Calculated properties

When NaBaBiF6 in P3 is calculated with DFT-r2SCAN, the formation enthalpy is -3.23 eV/atom.
We ran DFT-PBEsol on K2O6BrCl in R3m and found that its compression modulus is 18 GPa.
We ran r2SCAN+rVV10 on TlSc2F7 in C2/m and found that its compression modulus is 21 GPa.
When rhombohedral Sc2B2S in R-3m, no. 166 is calculated with DFT-r2SCAN, the cell volume per atom is 12.9 Å³ per atom.